{"compound": "Zr2Zn2GaAl", "space_group": "P-6m2", "method": "r2SCAN", "resistivity times mean free path, ρλ (along c) [10⁻¹⁶ Ω m²]": 10.33}
{"compound": "SrZnAgSn2", "space_group": "I-4m2", "method": "r2SCAN", "resistivity times mean free path, ρλ (along c) [10⁻¹⁶ Ω m²]": 29.60}
{"compound": "Ir3NiSi2", "space_group": "P-4m2", "method": "r2SCAN", "resistivity times mean free path, ρλ (along c) [10⁻¹⁶ Ω m²]": 8.704}
{"compound": "Ca2PtAu3", "space_group": "R-3m", "system": "on the lattice of Ca2PtNi3", "method": "r2SCAN", "resistivity times mean free path, ρλ (along c) [10⁻¹⁶ Ω m²]": 14.96}
{"compound": "BaIn5", "space_group": "P6/mmm", "method": "PBEsol", "resistivity times mean free path, ρλ (along c) [10⁻¹⁶ Ω m²]": 26.83}
{"compound": "IrCu", "space_group": "P4mm", "method": "r2SCAN", "resistivity times mean free path, ρλ (along c) [10⁻¹⁶ Ω m²]": 15.22}
{"compound": "Ti2NbWN2", "space_group": "P4mm", "method": "r2SCAN", "resistivity times mean free path, ρλ (along c) [10⁻¹⁶ Ω m²]": 44.65}